Within HSE06 + spin-orbit coupling, conduction electrons in brenkite (Ca2CO3F2) is found to have a 600 K Seebeck coefficient when doped to 1e+18 carriers per cubic centimeter of -787 μV K⁻¹, a 600 K Seebeck coefficient when doped to 1e+19 carriers per cubic centimeter of -589 μV K⁻¹, a 600 K Seebeck coefficient when doped to 1e+20 carriers per cubic centimeter of -390 μV K⁻¹ and a 600 K Seebeck coefficient when doped to 1e+21 carriers per cubic centimeter of -191 μV K⁻¹. Sn2HgLa (#123) was studied in r2SCAN, where its E_f equals -0.55 eV per atom.